DFT results

Crystal  Space group  Functional  Cell volume V (Z = 1) [Å³]
Cs2CeHoSe4  P-3m1  r2SCAN+rVV10  264.7